[optB88-vdW] CaGa2 (P63/mmc, hexagonal): cell volume V = 130.1 Å³, number of atoms in the cell = 6
[r2SCAN+rVV10] BaRhH2 (Cmcm, orthorhombic): cell volume V = 275.0 Å³, number of formula units Z = 4
[optPBE-vdW] La2YF3Br6 (C2/m): cell volume V = 756.3 Å³, number of formula units Z = 2
[r2SCAN+rVV10] Zr3Cd (P4/mmm): cell volume V (Z = 1) = 89.32 Å³
[r²SCAN] CsLaCdTe3 (Cmcm): cell volume V = 983.5 Å³, number of atoms in the cell = 24
[r2SCAN+D3(BJ)] P (P42/mnm) (remark: doubtful): cell volume V (4 atoms) = 73.07 Å³
[r²SCAN] LaYNiCu (F-43m, cubic): cell volume V = 345.3 Å³, number of atoms in the cell = 16
[PET-MAD-S 1.6 (machine-learned potential)] ordered Ag2SiSe0.5S0.5Te2 (Cm, monoclinic): cell volume V = 660.1 Å³, number of atoms in the cell = 24
[GGA-PBEsol] Mo3AlGa2Sb3 (Fmm2, orthorhombic): cell volume V (36 atoms) = 608.3 Å³, volume per atom = 16.90 Å³
[GGA-PBEsol] Cd2Zn3S4Te (R3m, rhombohedral): cell volume V (hexagonal axes) = 686.1 Å³, number of formula units Z = 3
[r2SCAN+U+rVV10] Cs2RbMn2Br7 (I4/mmm, tetragonal): cell volume V = 806.6 Å³, number of atoms in the cell = 24
[r2SCAN+rVV10] tetragonal BaWO4: cell volume V = 396.5 Å³, number of formula units Z = 4
[HSE] RbYbO2 (R-3m, rhombohedral): cell volume V (hexagonal axes, Z = 3) = 194.6 Å³
[PET-MAD-S 1.6 (machine-learned potential)] fcc Cu: cell volume V = 45.85 Å³, number of atoms in the cell = 4
[GGA-PBEsol] ordered In0.6Ga0.4P (R3m, rhombohedral): cell volume V (hexagonal axes) = 697.4 Å³, number of atoms in the cell = 30
[WC] AuCu2AsS4 (P-42m, tetragonal): cell volume V (Z = 1) = 157.2 Å³
[r2SCAN+rVV10] Na3Sc2UTe6 (C2/m): cell volume V (24 atoms) = 718.6 Å³
[GGA-PBEsol] Sc2In2Ga3N7 (R3m, rhombohedral): cell volume V (hexagonal axes) = 453.7 Å³, number of formula units Z = 3
[PET-OMAD-S (machine-learned potential)] TaNb3Mo3Al (R3): cell volume V (hexagonal axes, Z = 3) = 396.4 Å³, volume per atom = 16.52 Å³
[SCAN+rVV10] A15 V3Pd: cell volume V = 106.9 Å³, number of formula units Z = 2
[GGA-PBEsol] half-Heusler ZrRhSb: cell volume V = 244.2 Å³, number of formula units Z = 4
[r²SCAN] Li3MnTi2Se6 (P-1, triclinic): cell volume V (Z = 1) = 231.2 Å³, volume per atom = 19.27 Å³
[PET-OMat-S (machine-learned potential)] L12 PdCu3 (Pm-3m): cell volume V = 51.07 Å³, number of atoms in the cell = 4
[r²SCAN] Sc3Cu2Ag3 (P-62m, hexagonal): cell volume V = 143.8 Å³, number of atoms in the cell = 8